Computed values

Q: What does HSE06 + spin-orbit coupling give for Si0.375Ge0.625/Ge on Ge(110)?
A: The electron barrier from Si0.375Ge0.625 into Ge is 0.056 eV, the hole barrier from Si0.375Ge0.625 into Ge is -0.243 eV, the computed band gap of Si0.375Ge0.625 is 0.903 eV and the computed band gap of Ge is 0.716 eV.

Task: estimate the a dielectric-dependent hybrid + spin-orbit coupling result for β-In0.5Ga1.5O3/β-Al0.25In0.5Ga1.25O3 on β-In0.5Ga1.5O3(−201).
Answer: electron barrier from β-In0.5Ga1.5O3 into β-Al0.25In0.5Ga1.25O3 0.143 eV, computed band gap of β-In0.5Ga1.5O3 4.42 eV and computed band gap of β-Al0.25In0.5Ga1.25O3 4.51 eV

Task: estimate the HSE06 + spin-orbit coupling result for In0.1875Ga0.8125As/Al0.1875Ga0.8125As on GaAs(001).
Answer: electron barrier from In0.1875Ga0.8125As into Al0.1875Ga0.8125As 0.314 eV, hole barrier from In0.1875Ga0.8125As into Al0.1875Ga0.8125As 0.186 eV, computed band gap of In0.1875Ga0.8125As 1.035 eV and computed band gap of Al0.1875Ga0.8125As 1.534 eV

Q: What does HSE06 + spin-orbit coupling give for the interface of In0.5625Al0.1875Ga0.25As0.8125P0.1875 with InGaAs (In content 62.5%) on a (001) InP substrate?
A: The electron barrier from In0.5625Al0.1875Ga0.25As0.8125P0.1875 into In0.625Ga0.375As is -0.292 eV, the hole barrier from In0.5625Al0.1875Ga0.25As0.8125P0.1875 into In0.625Ga0.375As is -0.190 eV, the computed band gap of In0.5625Al0.1875Ga0.25As0.8125P0.1875 is 1.02 eV and the computed band gap of In0.625Ga0.375As is 0.536 eV.

Q: What does HSE06 + spin-orbit coupling give for the interface of Mg0.0625Cd0.125Zn0.8125O with MgZnO (Mg content 37.5%) on a (0001) ZnO substrate?
A: The electron barrier from Mg0.0625Cd0.125Zn0.8125O into Mg0.375Zn0.625O is 0.764 eV, the computed band gap of Mg0.0625Cd0.125Zn0.8125O is 2.219 eV and the computed band gap of Mg0.375Zn0.625O is 3.341 eV.

Q: What does HSE06 + spin-orbit coupling give for Si0.71875Ge0.28125/Si0.53125Ge0.46875 on Si0.5Ge0.5(001)?
A: The electron barrier from Si0.71875Ge0.28125 into Si0.53125Ge0.46875 is 0.181 eV, the hole barrier from Si0.71875Ge0.28125 into Si0.53125Ge0.46875 is -0.108 eV, the computed band gap of Si0.71875Ge0.28125 is 0.883 eV and the computed band gap of Si0.53125Ge0.46875 is 0.955 eV.

Task: estimate the HSE06 + spin-orbit coupling result for GaAs0.875P0.125/GaAs0.5P0.5 on In0.0625Ga0.9375P(001).
Answer: electron barrier from GaAs0.875P0.125 into GaAs0.5P0.5 0.014 eV, hole barrier from GaAs0.875P0.125 into GaAs0.5P0.5 0.257 eV, computed band gap of GaAs0.875P0.125 1.602 eV and computed band gap of GaAs0.5P0.5 1.873 eV

Task: estimate the a dielectric-dependent hybrid + spin-orbit coupling result for BaSnO3/Sr0.5Pb0.5SnO3 on PrScO3(001) (remark: this method failed a lab check: barrier for electrons).
Answer: electron barrier from BaSnO3 into Sr0.5Pb0.5SnO3 0.862 eV

Task: estimate the HSE06 + spin-orbit coupling result for the interface of In0.5Ga0.5As0.5625Sb0.4375 with InGaSb (In content 50%) on a (001) GaSb substrate.
Answer: electron barrier from In0.5Ga0.5As0.5625Sb0.4375 into In0.5Ga0.5Sb 0.486 eV, hole barrier from In0.5Ga0.5As0.5625Sb0.4375 into In0.5Ga0.5Sb -0.398 eV, computed band gap of In0.5Ga0.5As0.5625Sb0.4375 0.241 eV and computed band gap of In0.5Ga0.5Sb 0.328 eV

Task: estimate the HSE06 + spin-orbit coupling result for the interface of aluminum arsenide with InGaAs (In content 18.75%) on a (110) GaAs substrate.
Answer: electron barrier from AlAs into In0.1875Ga0.8125As -0.237 eV, hole barrier from AlAs into In0.1875Ga0.8125As -0.675 eV, computed band gap of AlAs 1.97 eV and computed band gap of In0.1875Ga0.8125As 1.06 eV

Task: estimate the HSE06 + spin-orbit coupling result for the interface of Si0.21875Ge0.6875Sn0.09375 with Si0.46875Ge0.40625Sn0.125 on a (110) Ge substrate.
Answer: electron barrier from Si0.21875Ge0.6875Sn0.09375 into Si0.46875Ge0.40625Sn0.125 -0.126 eV, hole barrier from Si0.21875Ge0.6875Sn0.09375 into Si0.46875Ge0.40625Sn0.125 0.200 eV, computed band gap of Si0.21875Ge0.6875Sn0.09375 0.714 eV and computed band gap of Si0.46875Ge0.40625Sn0.125 0.789 eV

Task: estimate the HSE06 + spin-orbit coupling result for the interface of zinc selenide with ZnSeTe (Te content 18.75%) on a (001) GaAs substrate.
Answer: electron barrier from ZnSe into ZnSe0.8125Te0.1875 0.071 eV, hole barrier from ZnSe into ZnSe0.8125Te0.1875 -0.383 eV, computed band gap of ZnSe 2.318 eV and computed band gap of ZnSe0.8125Te0.1875 2.006 eV

Task: estimate the HSE06 + spin-orbit coupling result for the interface of Al0.875Ga0.125As0.75P0.25 with gallium arsenide on a (001) GaAs substrate.
Answer: electron barrier from Al0.875Ga0.125As0.75P0.25 into GaAs -0.035 eV, hole barrier from Al0.875Ga0.125As0.75P0.25 into GaAs -0.592 eV, computed band gap of Al0.875Ga0.125As0.75P0.25 1.932 eV and computed band gap of GaAs 1.304 eV

Task: estimate the HSE06 + spin-orbit coupling result for the interface of InGaAs (In content 93.75%) with InAlP (In content 75%) on a (001) In0.75Al0.25As substrate.
Answer: electron barrier from In0.9375Ga0.0625As into In0.75Al0.25P 0.786 eV, hole barrier from In0.9375Ga0.0625As into In0.75Al0.25P 0.435 eV, computed band gap of In0.9375Ga0.0625As 0.333 eV and computed band gap of In0.75Al0.25P 1.55 eV

Task: estimate the HSE06 + spin-orbit coupling result for the interface of SiGe (Ge content 6.25%) with SiGe (Ge content 37.5%) on a (001) Si0.75Ge0.25 substrate.
Answer: electron barrier from Si0.9375Ge0.0625 into Si0.625Ge0.375 0.237 eV, hole barrier from Si0.9375Ge0.0625 into Si0.625Ge0.375 -0.240 eV, computed band gap of Si0.9375Ge0.0625 0.978 eV and computed band gap of Si0.625Ge0.375 0.976 eV

Q: What does HSE06 + spin-orbit coupling give for the interface of In0.0625Al0.125Ga0.8125N with AlGaN (Al content 37.5%) on a (10−10) GaN substrate?
A: The electron barrier from In0.0625Al0.125Ga0.8125N into Al0.375Ga0.625N is 0.396 eV, the computed band gap of In0.0625Al0.125Ga0.8125N is 3.19 eV and the computed band gap of Al0.375Ga0.625N is 3.82 eV.

Q: What does HSE06 + spin-orbit coupling give for the interface of In0.3125Al0.3125Ga0.375P with In0.75Al0.125Ga0.125P on a (001) GaAs substrate?
A: The electron barrier from In0.3125Al0.3125Ga0.375P into In0.75Al0.125Ga0.125P is -0.123 eV, the hole barrier from In0.3125Al0.3125Ga0.375P into In0.75Al0.125Ga0.125P is -0.126 eV, the computed band gap of In0.3125Al0.3125Ga0.375P is 2.04 eV and the computed band gap of In0.75Al0.125Ga0.125P is 1.80 eV.

Task: estimate the HSE06 + spin-orbit coupling result for the interface of InAsSb (Sb content 37.5%) with InAsSb (Sb content 18.75%) on a (001) GaSb substrate (remark: a layer has next to no gap).
Answer: electron barrier from InAs0.625Sb0.375 into InAs0.8125Sb0.1875 -0.106 eV, hole barrier from InAs0.625Sb0.375 into InAs0.8125Sb0.1875 0.195 eV, computed band gap of InAs0.625Sb0.375 0.022 eV and computed band gap of InAs0.8125Sb0.1875 0.111 eV

Task: estimate the HSE06 + spin-orbit coupling result for the interface of ZnCdSe (Zn content 37.5%) with Zn0.375Cd0.1875Mg0.4375S0.6875Se0.3125 on a (001) InP substrate.
Answer: electron barrier from Zn0.375Cd0.625Se into Zn0.375Cd0.1875Mg0.4375S0.6875Se0.3125 0.656 eV, hole barrier from Zn0.375Cd0.625Se into Zn0.375Cd0.1875Mg0.4375S0.6875Se0.3125 0.559 eV, computed band gap of Zn0.375Cd0.625Se 1.62 eV and computed band gap of Zn0.375Cd0.1875Mg0.4375S0.6875Se0.3125 2.83 eV

Task: estimate the HSE06 + spin-orbit coupling result for the interface of GaAsSb (Sb content 62.5%) with Al0.9375Ga0.0625As0.5Sb0.5 on a (110) InAs0.3125P0.6875 substrate.
Answer: electron barrier from GaAs0.375Sb0.625 into Al0.9375Ga0.0625As0.5Sb0.5 0.453 eV, hole barrier from GaAs0.375Sb0.625 into Al0.9375Ga0.0625As0.5Sb0.5 0.531 eV, computed band gap of GaAs0.375Sb0.625 0.588 eV and computed band gap of Al0.9375Ga0.0625As0.5Sb0.5 1.572 eV

Q: What does HSE06 + spin-orbit coupling give for the interface of gallium antimonide with InPSb (Sb content 18.75%) on a (001) GaSb substrate?
A: The electron barrier from GaSb into InP0.8125Sb0.1875 is -0.492 eV, the hole barrier from GaSb into InP0.8125Sb0.1875 is 0.561 eV, the computed band gap of GaSb is 0.589 eV and the computed band gap of InP0.8125Sb0.1875 is 0.658 eV.

Task: estimate the HSE06 + spin-orbit coupling result for the interface of gallium arsenide with AlAsP (P content 18.75%) on a (110) GaAs substrate.
Answer: electron barrier from GaAs into AlAs0.8125P0.1875 0.024 eV, hole barrier from GaAs into AlAs0.8125P0.1875 0.658 eV, computed band gap of GaAs 1.304 eV and computed band gap of AlAs0.8125P0.1875 1.986 eV

Task: estimate the a dielectric-dependent hybrid + spin-orbit coupling result for the interface of potassium niobate with K0.5Na0.5NbO3 on a (001) KNbO3 substrate (remark: this method failed a lab check: barrier for electrons).
Answer: electron barrier from KNbO3 into K0.5Na0.5NbO3 0.095 eV

Q: What does HSE06 + spin-orbit coupling give for the interface of ZnMgS (Zn content 18.75%) with Zn0.125Cd0.5Mg0.375S on a (001) ZnSe substrate?
A: The electron barrier from Zn0.1875Mg0.8125S into Zn0.125Cd0.5Mg0.375S is -0.790 eV, the hole barrier from Zn0.1875Mg0.8125S into Zn0.125Cd0.5Mg0.375S is -0.414 eV, the computed band gap of Zn0.1875Mg0.8125S is 4.164 eV and the computed band gap of Zn0.125Cd0.5Mg0.375S is 2.959 eV.

Q: What does HSE06 + spin-orbit coupling give for the interface of InAlP (In content 37.5%) with In0.125Al0.1875Ga0.6875As on a (001) GaAs substrate?
A: The electron barrier from In0.375Al0.625P into In0.125Al0.1875Ga0.6875As is 0.004 eV, the hole barrier from In0.375Al0.625P into In0.125Al0.1875Ga0.6875As is -0.761 eV, the computed band gap of In0.375Al0.625P is 2.141 eV and the computed band gap of In0.125Al0.1875Ga0.6875As is 1.384 eV.

Task: estimate the a dielectric-dependent hybrid + spin-orbit coupling result for the interface of calcium hafnate with lanthanum scandate on a (001) CaHfO3 substrate (remark: this method failed a lab check: barrier for electrons).
Answer: electron barrier from CaHfO3 into LaScO3 0.013 eV

Q: What does HSE06 + spin-orbit coupling give for the interface of Zn0.75Cd0.25S0.75Te0.25 with Zn0.5625Mg0.4375S0.25Se0.75 on a (001) GaAs substrate?
A: The electron barrier from Zn0.75Cd0.25S0.75Te0.25 into Zn0.5625Mg0.4375S0.25Se0.75 is 0.336 eV, the hole barrier from Zn0.75Cd0.25S0.75Te0.25 into Zn0.5625Mg0.4375S0.25Se0.75 is 0.635 eV, the computed band gap of Zn0.75Cd0.25S0.75Te0.25 is 1.965 eV and the computed band gap of Zn0.5625Mg0.4375S0.25Se0.75 is 2.936 eV.

Q: What does HSE06 + spin-orbit coupling give for the interface of zinc selenide with InGaP (In content 25%) on a (110) Ge substrate (remark: this method failed a lab check: barrier for electrons)?
A: The electron barrier from ZnSe into In0.25Ga0.75P is 0.110 eV.

Task: estimate the HSE06 + spin-orbit coupling result for the interface of Al0.125Ga0.875As0.375Sb0.625 with Al0.125Ga0.875As0.5625Sb0.4375 on a (001) InP substrate.
Answer: electron barrier from Al0.125Ga0.875As0.375Sb0.625 into Al0.125Ga0.875As0.5625Sb0.4375 -0.147 eV, hole barrier from Al0.125Ga0.875As0.375Sb0.625 into Al0.125Ga0.875As0.5625Sb0.4375 0.162 eV, computed band gap of Al0.125Ga0.875As0.375Sb0.625 0.828 eV and computed band gap of Al0.125Ga0.875As0.5625Sb0.4375 0.843 eV

Q: What does HSE06 + spin-orbit coupling give for InAs/Al0.875Ga0.125Sb on GaSb(001)?
A: The electron barrier from InAs into Al0.875Ga0.125Sb is 1.374 eV, the hole barrier from InAs into Al0.875Ga0.125Sb is -0.242 eV, the computed band gap of InAs is 0.263 eV and the computed band gap of Al0.875Ga0.125Sb is 1.394 eV.

Q: What does HSE06 + spin-orbit coupling give for the interface of magnesium sulfide with AlPSb (Sb content 31.25%) on a (110) GaAs substrate (remark: this method failed a lab check: barrier for electrons)?
A: The electron barrier from MgS into AlP0.6875Sb0.3125 is -0.388 eV.

Q: What does HSE06 + spin-orbit coupling give for the interface of SiGe (Ge content 71.875%) with silicon on a (001) Si substrate?
A: The electron barrier from Si0.28125Ge0.71875 into Si is -0.260 eV, the hole barrier from Si0.28125Ge0.71875 into Si is 0.753 eV, the computed band gap of Si0.28125Ge0.71875 is 0.630 eV and the computed band gap of Si is 1.123 eV.